{"formula": "Na2LiAg3C6 (sodium lithium silver carbide)", "sg": "R32, no. 155", "xc": "AM05", "remark": "doubtful: it includes the strain energy of another functional's geometry", "energy of formation [eV/atom]": 0.48}